Task: estimate the DFT-PBE result for Mn6FeNi in Pm-3 (remark: doubtful).
Answer: volume of the unit cell 85.62 Å³ and number of atoms in the cell 8

Task: estimate the DFT-HSE06 result for CaRuAl2 in P4/mmm.
Answer: volume of the unit cell 72.31 Å³, number of atoms in the cell 4 and volume per atom 18.08 Å³

Task: estimate the MACE-MPA-0 (machine-learned potential) result for Hf3NbC2N2 in Pmm2.
Answer: volume of the unit cell (8 atoms) 94.66 Å³

Task: estimate the DFT-r2SCAN result for ZrOsTe in F-43m.
Answer: volume of the unit cell (12 atoms) 253.3 Å³

Task: estimate the DFT-r2SCAN result for Zn2CdHgSe4 in I-42m.
Answer: volume of the unit cell 413.1 Å³, number of formula units Z 2 and volume per atom 25.82 Å³

Task: estimate the r2SCAN+rVV10 result for LiIrS2 in P-3m1.
Answer: volume of the unit cell (Z = 1) 62.60 Å³

Q: What does rVV10 give for CdSn5S6 in Pm?
A: The volume of the unit cell (Z = 1) is 301.3 Å³ and the volume per atom is 25.11 Å³.

Task: estimate the vdW-DF3-opt2 result for TlGeS in R-3m.
Answer: volume of the unit cell (hexagonal axes, Z = 6) 481.3 Å³

Q: What does DFT-r2SCAN give for Si7H10 in R3?
A: The volume of the unit cell (hexagonal axes, 51 atoms) is 905.8 Å³ and the volume per atom is 17.76 Å³.

Q: What does PET-OMAD-S (machine-learned potential) give for CuPt-ordered InAlP2 in R3m?
A: The volume of the unit cell (hexagonal axes, 12 atoms) is 273.9 Å³.

Q: What does DFT-r2SCAN give for NaBe4As3 in R-3m?
A: The volume of the unit cell (hexagonal axes, 24 atoms) is 384.2 Å³.

Q: What does MACE-MPA-0 (machine-learned potential) give for CdCoOS in P4/nmm (remark: doubtful: it relaxed to a cell whose proportions differ from the given one's by over 8%)?
A: The volume of the unit cell (8 atoms) is 142.3 Å³.